First-principles data

| Formula | Space group | System | observed | Theory | Remark | Magnetic moment [μB per atom] |
|---|---|---|---|---|---|---|
| Ag2 Ca1 Ga1 | No. 62 | - | - | r2SCAN | - | 0.00 |
| Cr1 Ga2 O8 Te1 | No. 65 | biaxial ε$_{∥}$ = -2.4%, (001) plane | - | LAK | - | 0.17 |
| Cr4 Mn1 V5 | No. 123 | - | - | r2SCAN | - | 0.28 |
| Cl6 In1 Mg1 V1 | No. 149 | (11$\bar{2}$0) face, 12.6 Å thick | - | optB88-vdW | - | 0.22 |
| C13H13ClCuN2O2 | P-1 | - | - | r2SCAN+rVV10 | - | 0.00 |
| HfMnPt2 | P4/mmm | - | - | r2SCAN | - | 1.05 |
| Be1 P1 V2 | No. 11 | - | - | r2SCAN | - | 0.00 |
| MnAsTe2 | R-3m | 2 + 2 superlattice | - | r2SCAN | - | 1.00 |
| BaCoO2 | Cmme | -1.5% biaxial strain in the (010) plane | - | HSE06 | - | 0.00 |
| SnAsTe3 | R3m | - | - | rev-vdW-DF2 | - | 0.00 |
| As3 Cr1 Sr3 | No. 64 | - | - | r2SCAN+rVV10 | - | 0.43 |
| La2FePt3Ge4 | P-4m2 | - | - | r2SCAN | - | 0.00 |
| UZr2N3 | Pnma | - | - | r2SCAN | - | 0.00 |
| As1 Ba8 Pd2 | No. 2 | - | - | r2SCAN+rVV10 | - | 0.06 |
| magnesium cobalt pyrophosphate (MgCoP$_{2}$O$_{7}$) | No. 2 | - | - | r2SCAN+U | - | 0.00 |
| Li1 Nd2 Se2 Te8 | No. 115 | - | - | vdW-DF3-opt2 | 4f moments left out | 0.00 |
| Ga4 Sn3 Sr11 | No. 225 | - | - | r2SCAN | - | 0.00 |
| HfMnSn2 | Pnnm | - | - | r2SCAN | - | 0.86 |
| ferric titanate (Fe$_{2}$TiO$_{5}$) | No. 36 | - | - | r2SCAN+U | - | 0.00 |
| Cu2 Eu2 Ge1 Si1 | No. 187 | - | - | WC | - | 2.19 |
| F6 Re1 Tl1 | No. 12 | - | - | r2SCAN | - | 0.25 |
| Ge2 Ni1 Pd1 | No. 11 | - | - | r2SCAN | - | 0.00 |
| manganese thiochromite (MnCr$_{2}$S$_{4}$) | No. 2 | - | MnCr2S4 (spinel, Fd-3m): saturation moment per atom = 0.181 μB (4.2 K, at 10 kOe) | LDA | - | 0.00 |
| As1 N3 Zr3 | No. 193 | - | - | r2SCAN | - | 0.00 |
| Al1 Cr3 Ni12 | No. 123 | - | - | r2SCAN | - | 0.36 |
| ScIrFeB2 | I-4m2 | - | - | HISS | - | 0.50 |
| rhombohedral lanthanum ferrite | - | - | LaFeO3 (orthorhombic perovskite, Pnma): saturation moment per atom = 0.0088 μB (single crystal, in a saturating field, weak ferromagnetic moment of canted antiferromagnet, bulk) | PBEsol+SOC | - | 0.73 |
| Cr1 Hf3 S6 | No. 148 | - | - | r2SCAN | - | 0.00 |
| Fe2 Mn1 Ti3 | No. 123 | - | - | r2SCAN+SOC | - | 0.10 |
| Ir1 O6 Pt2 | No. 14 | - | - | r2SCAN | - | 0.00 |
| Co7 Ni2 | No. 71 | biaxial ε$_{∥}$ = +2%, (100) plane | - | N12 | - | 1.36 |
| Pt2 Te5 Y2 | No. 148 | - | - | r2SCAN+rVV10 | - | 0.00 |